Calculations on Ba2CuScO4 (space group P4/mmm, #123) with AFQMC on cohesion (against r²SCAN) yield an AFQMC correction to the cohesive energy of -0.16 eV/atom.